DFT results

1. MoAs2 (C2/m): GGA-PBE unit cell volume 206.3 Å³, number of formula units Z 4